Simulation summary

wolframite-type MnMoO4 by r2SCAN+U -> calculated band gap E_g 1.80 eV
clinopyroxene ZnSiO3, zinc on the silicon site by r2SCAN with HSE06 band edges (remark: further charges may be stable) -> (−2/−1) CTL above the VBM 2.76 eV, (−2/−1) CTL below the CBM 2.79 eV
tetragonal La2Ir4CuGe3 in P-4m2, #115 by r2SCAN meta-GGA -> mean imaginary part of the interband dielectric function from 800 to 2500 nm 30
c-Si, tellurium–arsenic defect pair (Te_Si–As_Si) by HSE06 hybrid DFT -> (+1/+2) CTL above the VBM 0.07 eV, (+1/+2) CTL below the CBM 1.07 eV
cubic SnTe3O8 in Ia-3, #206, chlorine-for-oxygen substitution, Wyckoff position 48e at (0.07, 0.14, 0.6) by r2SCAN with HSE06 band edges -> 0–0 transition energy for hole capture starting from charge state -1 3.10 eV, Franck–Condon shift for hole capture at charge -1 0.93 eV, mean phonon energy ħω for hole capture at q = -1 48 meV, lower limit of the Huang-Rhys parameter for hole capture at q = -1 19.5, ΔE_b (classical, nonradiative hole capture, q = -1) 1.26 eV, vertical emission energy for radiative hole capture by the -1 state 2.17 eV
tetragonal Ni4RhAl5 in P4/mmm, #123 by r2SCAN meta-GGA -> λ at the reflectance dip 570 nm, reflectivity at the dip 36 %
Pnma YF3(101) on P63/mmc InSe(0001) by r2SCAN+rVV10 with HSE06 band edges -> ΔE_v (YF3 relative to InSe) -4.78 eV, ΔE_c (YF3 relative to InSe) 4.41 eV
BaSr2Ca2Si2N6 in C2/c by an estimate of Ce³⁺'s light (r2SCAN+U ΔSCF and a learned potential's force constants, scaled to measurement) -> est. Ce(III) 5d-to-4f transition energy in emission 0.89 eV
rhombohedral Al4SiGe3O14 in R-3m, #166 by r2SCAN meta-GGA -> calculated band gap E_g 3.56 eV
tetragonal La12InSn3 in P4/mmm, #123 by r2SCAN meta-GGA -> mean Bader basin volume V_Bader of La 29.2 Å3, mean Bader basin volume V_Bader of In 41.2 Å3, mean Bader basin volume V_Bader of Sn 41.9 Å3
rhombohedral ordered Sn0.25Si0.75 in R-3m, #166, (0001) biaxial strain, ε = +3% by CHGNet 0.3.0 (machine-learned potential) -> lowest optical-branch frequency at the BZ center (negative for an imaginary mode) 54.78 cm⁻¹
tetragonal Y2AuAg3 in P4mm, #99 by r2SCAN meta-GGA -> formation energy from the elements -0.50 eV/atom
rhombohedral Sr3WO6 in R-3, #148 by r2SCAN+rVV10 -> atomic volume 15.8 Å3/atom
Cd2P2O7 in P-1 by r2SCAN meta-GGA -> electron mass 19° off the ab-plane normal 0.47 m_e, effective electron mass m*_e (⊥ to that direction) 0.43 m_e
hexagonal EuAu3(CN)6·3H2O in P63/mcm, #193 by r2SCAN+rVV10 -> elastic modulus c11 34.5 GPa, elastic modulus c12 28.8 GPa, elastic modulus c13 46.3 GPa, elastic modulus c33 155 GPa, elastic modulus c44 21.8 GPa
triclinic KAg2MnBr6 in P1, #1 by r2SCAN+U+rVV10 -> conduction-band effective mass 4.40 m_e